DFT-PBE predicts that Au1 Sb1 Se2 [P3m1] has a unit cell volume (Z = 1) of 121.4 Å³ and a volume per atom of 30.36 Å³. CHGNet 0.3.0+D3(BJ) (machine-learned potential) predicts that scandium indium nitride (Sc2InN3) [C2/m] has a unit cell volume of 277.8 Å³, a number of formula units Z of 4 and a volume per atom of 11.57 Å³. DFT-PBEsol gives MgCd2ZnTe4 [R3m] a unit-cell volume (hexagonal axes) of 777.0 Å³, a number of formula units Z of 3 and a volume per atom of 32.38 Å³. MACE-MPA-0 (machine-learned potential) gives Al2Sn [Fm-3m] a conventional cell volume of 293.1 Å³ and a number of formula units Z of 4. DFT-r2SCAN gives Sr5Ag intermetallic [P4/mmm] a volume of the conventional unit cell (6 atoms) of 279.4 Å³. DFT-PBEsol predicts that Hf1 O13 Pb4 Sb2 Sn1 [Cm] has a volume of the unit cell of 599.4 Å³, a number of atoms in the cell of 42 and a volume per atom of 14.27 Å³. r²SCAN+rVV10 gives Zn2SiS4 [I-42m] a unit cell volume (Z = 2) of 284.1 Å³. SevenNet-l3i5 (machine-learned potential) gives Ca3 Cl2 Cu2 O4 [I4/mmm] a unit cell volume (22 atoms) of 327.3 Å³. DFT-PBE gives strontium aluminum tin oxide (SrAl2SnO6) [P-3m1] a conventional cell volume (10 atoms) of 124.5 Å³. r²SCAN+rVV10 gives indium gallium oxide (In3GaO6) [R-3] a cell volume V (hexagonal axes) of 726.0 Å³ and a number of formula units Z of 6. SevenNet-l3i5 (machine-learned potential) predicts that indium gallium aluminum antimonide (In2GaAlSb4) [R3m] has a volume of the unit cell (hexagonal axes) of 801.6 Å³ and a number of atoms in the cell of 24. DFT-HSE06 predicts that TiMo2AlC2 [P63/mmc] has a unit cell volume (Z = 2) of 142.4 Å³ and a volume per atom of 11.87 Å³.